DFT results

potassium gallium hydride (space group Pnma) / r2SCAN meta-GGA / field gradient Vzz (K) -0.54 ×10²¹ V/m² / field gradient's asymmetry (K) 0.40 / quadrupole coupling size (K) 0.788 MHz / highest NQR line (K) 0.404 MHz / field gradient Vzz (Ga) -1.73 ×10²¹ V/m² / field gradient's asymmetry (Ga) 0.40
intermetallic NpSn3 (space group Pm-3m), Mössbauer hyperfine parameters of 119Sn / r2SCAN meta-GGA / field gradient Vzz (Sn) 17.7 ×10²¹ V/m²